Simulation summary

ZnS, In migration by the interstitial mechanism, zinc-blende, charge +3; CCSD(T) embedded in RPA+ (remark: In r2SCAN a form with the displaced host atom further from the guest, or the host further rearranged, lies up to 0.3 eV below the lowest compact form; this method missed its lab check); three-dimensional diffusion barrier: 1.63 eV